Pb$_{7}$STe$_{6}$ (R$\bar{3}$m)
functional: MACE-MPA-0 (machine-learned potential)
unit cell volume (hexagonal axes): 1436 Å³
number of formula units Z: 3

AgBGeS$_{4}$ (I$\bar{4}$)
functional: DFT-r2SCAN
unit cell volume (Z = 2): 279.7 Å³
volume per atom: 19.98 Å³

As$_{3}$ScSr$_{3}$ (Cmce)
functional: DFT-r2SCAN
unit cell volume (Z = 8): 1721 Å³

Al$_{5}$BiP$_{3}$Sb (R3m)
functional: DFT-PBEsol
unit cell volume (hexagonal axes, Z = 3): 720.4 Å³
volume per atom: 24.01 Å³

K$_{2}$LiSb (Cmcm)
functional: DFT-PBE
unit cell volume (16 atoms): 577.6 Å³
volume per atom: 36.10 Å³

AgAlPtRu (F$\bar{4}$3m)
functional: HSEsol
remark: doubtful
unit cell volume (16 atoms): 239.1 Å³
volume per atom: 14.94 Å³

SeTi$_{2}$ (P4/nmm)
functional: DFT-HSE06
unit cell volume: 113.0 Å³
number of formula units Z: 2
volume per atom: 18.83 Å³

Ba$_{2}$LaSb$_{4}$ (R$\bar{3}$m)
functional: DFT-r2SCAN
unit cell volume (hexagonal axes, Z = 3): 811.6 Å³

CmO (Fm$\bar{3}$m)
functional: DFT-HSE06
remark: not the ground state
unit cell volume: 122.6 Å³
number of atoms in the cell: 8

Al$_{4}$PdSi (R$\bar{3}$m)
functional: DFT-PBEsol
unit cell volume (hexagonal axes, Z = 3): 313.2 Å³

SrSi2O5 (Pmn21)
functional: DFT-r2SCAN
unit cell volume (16 atoms): 222.2 Å³

ScZn$_{2}$Zr (Fm$\bar{3}$m)
functional: vdW-DF-cx
unit cell volume: 286.9 Å³
number of atoms in the cell: 16
volume per atom: 17.93 Å³

LuBi2O4Cl (P4/mmm)
functional: DFT-PBEsol
unit cell volume (8 atoms): 128.4 Å³

As$_{2}$F$_{2}$O$_{8}$SrV$_{2}$ (P1)
functional: r²SCAN+U
unit cell volume: 198.8 Å³
number of formula units Z: 1

PtSi (P6$_{3}$mc)
functional: DFT-r2SCAN
unit cell volume: 76.70 Å³
number of atoms in the cell: 4

HoPd2Ge2 (I4/mmm, no. 139)
functional: DFT-PBE
unit cell volume: 184.6 Å³
number of atoms in the cell: 10

Ba$_{2}$H$_{5}$NaRu (I4mm)
functional: DFT-r2SCAN
unit cell volume: 272.0 Å³
number of atoms in the cell: 18
volume per atom: 15.11 Å³

C$_{14}$H$_{18}$Br$_{2}$I$_{2}$N$_{2}$ (P$\bar{1}$)
functional: r²SCAN+rVV10
unit cell volume: 449.2 Å³
number of formula units Z: 1

HgMgS$_{2}$ (Pmc2$_{1}$)
functional: DFT-HSE06
unit cell volume: 194.2 Å³
number of atoms in the cell: 8
volume per atom: 24.27 Å³

GeIn$_{2}$Se$_{4}$ (C2/m)
functional: optB86b-vdW
unit cell volume (Z = 2): 354.5 Å³

O$_{2}$Si (C222$_{1}$)
functional: PET-OMAD-S (machine-learned potential)
unit cell volume (Z = 8): 368.0 Å³

CuIn (P$\bar{3}$m1)
functional: MACE-MPA-0 (machine-learned potential)
unit cell volume: 75.88 Å³
number of atoms in the cell: 4

NiPd$_{3}$S$_{4}$ (P4$_{2}$/m)
functional: DFT-r2SCAN
unit cell volume: 267.8 Å³
number of formula units Z: 2

BaClSb (Pnma)
functional: r²SCAN+D3
unit cell volume (12 atoms): 380.2 Å³
volume per atom: 31.68 Å³